First-principles data

formula & space group & method & result \\
\hline
Cd3Te4Zn & Amm2, No. 38 & BEEF-vdW & unit cell volume 567.0 Å³; number of atoms in the cell 16; volume per atom 35.44 Å³ \\
BaGaKNi & Cmcm, No. 63 & r2SCAN meta-GGA & unit cell volume 633.0 Å³; number of formula units Z 4; volume per atom 39.56 Å³ \\
Mg2SSe & Pmn2_1, No. 31 & revPBE & unit cell volume 209.5 Å³; number of atoms in the cell 8 \\
GeSn2Sr5 & I4/m, No. 87 & r2SCAN meta-GGA & unit cell volume 1138 Å³; number of atoms in the cell 32 \\
potassium bismuth disulfide (KBiS2) & Imma, No. 74 & revPBE & unit cell volume 896.6 Å³; number of formula units Z 8 \\
CuGe2PtSr & I-4m2, No. 119 & MACE-MPA-0 (machine-learned potential) & unit cell volume 196.8 Å³; number of formula units Z 2 \\
GeK2Na2O4 & C2/m, No. 12 & r2SCAN meta-GGA & unit cell volume 260.4 Å³; number of atoms in the cell 18 \\
wurtzite aluminium arsenide & P6_3mc, No. 186 & GFN1-xTB (tight binding) & unit cell volume (4 atoms) 86.74 Å³; volume per atom 21.69 Å³ \\
BiCs3O3 & P2_13, No. 198 & r2SCAN meta-GGA & unit cell volume 795.2 Å³; number of formula units Z 4 \\
GdPt & Pnma & vdW-DF3-opt2 & unit cell volume (8 atoms) 178.9 Å³ \\
AlInN3Sc & Imm2, No. 44 & PET-OMAD-S (machine-learned potential) & unit cell volume 129.0 Å³; number of atoms in the cell 12 \\
Pd3Te2 & P21/m & r2SCAN meta-GGA & unit cell volume (Z = 2) 215.0 Å³ \\
ruthenium monosilicide (RuSi) & Fm-3m, No. 225 & MACE-MPA-0 (machine-learned potential) & unit cell volume 117.0 Å³; number of atoms in the cell 8; volume per atom 14.63 Å³ \\
Sr3Cu & Pnma & r2SCAN meta-GGA & unit cell volume 661.3 Å³; number of formula units Z 4; volume per atom 41.33 Å³ \\
CrMoV2 & F-43m, No. 216 & PET-OMat-S (machine-learned potential) & unit cell volume (Z = 4) 215.4 Å³ \\
SrSnO3 & Imma & MACE-MPA-0 (machine-learned potential) & unit cell volume 274.8 Å³; number of formula units Z 4 \\